Sr₂SnS₃ (C2/c, #15) by HSE06 => theoretical band gap 2.39 eV
pyrochlore Nd₂Tc₂O₇ by r2SCAN => bulk modulus 197 GPa
CuHgTe₂(102) surface (I4̄2d, #122) by r²SCAN+rVV10 => work function 5.34 eV
ZrCrFe (C2/m) by r2SCAN => theoretical band gap 0.00 eV
antifluorite magnesium stannide, self-trapped hole (STH) by r2SCAN (remark: no self-trapped carrier was found) => trapping energy 0.00 eV
Cs₂RbZrOF₅ (I4mm, #107) by r2SCAN => energy above hull 8 meV/atom, cohesive energy 4.86 eV/atom, density 4.30 g/cm³
Ta₃In (P4/mmm, #123), (100) in-plane biaxial strain of -1.2% by rev-vdW-DF2 => theoretical band gap 0.00 eV
BiF3 (P-3c1) by r2SCAN => electrons per atom (filled shells, Bi 6s) 1.9, band centre from the valence band top (filled shells, Bi 6s) -6.78 eV, electrons per atom (filled shells, Bi 6p) 0.9, band centre from the valence band top (filled shells, Bi 6p) -3.64 eV, electrons per atom (filled shells, F 2p) 5.6, band centre from the valence band top (filled shells, F 2p) -2.19 eV
nickel selenide (R3̄m, #166) by r²SCAN+rVV10 => reflectance (450 nm) 49 %, reflectance (550 nm) 65 %, reflectance (633 nm) 65 %, reflectance (650 nm) 64 %
Cs2Pb2PaS6 (C2/m) by r²SCAN+rVV10 => states at the Fermi level per eV per atom of its element (Pb 6s) 0.53, states at the Fermi level per eV per atom of its element (Pb 6p) 0.024, states at the Fermi level per eV per atom of its element (Pa 6d) 0.21, states at the Fermi level per eV per atom of its element (Pa 5f) 0.63, states at the Fermi level per eV per atom of its element (S 3p) 0.54
ScHf₂NbC₄ (P2/m, #10) by r2SCAN => volume 12.1 Å³/atom
Fd-3m NdMg2(111) on P42/nmc ZrO2(101) by r²SCAN+rVV10 => shortest distance across 2.04 Å, interface dipole 0.24 eV
TaC₂H₆TeCl₅ (Cmc2₁, #36) by r²SCAN+rVV10 => energy above hull 48 meV/atom, cohesive energy 3.87 eV/atom, density 3.30 g/cm³, formation energy with spin-orbit coupling -0.741 eV/atom
amorphous silicon-nitrogen (48 at.% Si and 52 at.% N, mass density 2.686 g cm⁻³) by r²SCAN+rVV10 (remark: a learned potential made the glass; this method failed its lab check; its conductivities tend to be low) => Allen-Feldman thermal conductivity (600 K) 1.50 W/(m K)
MgZr₄ (I4/m, #87) by r2SCAN => bulk modulus 80 GPa
Y6NS5 (C2/m) by r2SCAN => shear modulus 62.7 GPa, Young's modulus 156 GPa, Poisson ratio 0.24, density 4.88 g/cm³, hydrostatic bulk modulus 101 GPa, universal anisotropy index 0.87
SnSe/MoS₂ bilayer by r²SCAN+rVV10 => binding energy 20.85 meV/Å², spacing 3.282 Å, interface dipole -0.179 eV
MnNi₄Al (C2/m, #12) by r2SCAN => quadrupole coupling size (Al) 1.15 MHz, highest NQR line (Al) 0.345 MHz
LiAg₃Np₂S₆ (C2/m, #12) by r2SCAN => sizes of spin moments (with spin-orbit coupling, Np) 2.64 μB
YCuW₂O₈ (P1̄, #2) by r²SCAN + SOC (remark: The undoped crystal's own electrons and holes change the coefficient by 10 μV/K or more up to 10¹⁸ per cm³ at 900 K, and the second set's often at heavier doping and lower temperature too. Those values hang on the gap, and on giving electrons and holes the same relaxation time. r2SCAN usually makes a gap too narrow. HSE06 gives these bands a gap of 2.35 eV) => undoped Seebeck coefficient (best conducting, 600 K) -544 μV/K, undoped Seebeck coefficient (best conducting, 900 K) -409 μV/K, undoped Seebeck coefficient (second, 600 K) -984 μV/K, undoped Seebeck coefficient (second, 900 K) -702 μV/K, undoped Seebeck coefficient (third, 900 K) -123 μV/K
AgCrSnSe₃ (Cmcm, #63) by r2SCAN => largest spin moment within a sphere 2.94 μB, best other order less best altermagnet -1.4 meV per magnetic atom
Bi₁₂CoO₂₀ sillenite by r²SCAN+U => volume 16.0 Å³/atom
Cu₃NbSe₃S (R3m, #160) by r2SCAN => refractive indices for light polarised (across c) 2.608, refractive indices for light polarised (along c) 2.581
Ge₉Sn (I4̄, #82), (001) in-plane biaxial strain of +0.8% by optPBE-vdW => density of states within about 0.2 eV of the Fermi level 0.034 states/eV per atom, energy relative to the unstrained cell 0.874 meV/atom, mean in-plane stress, positive in tension 0.788 GPa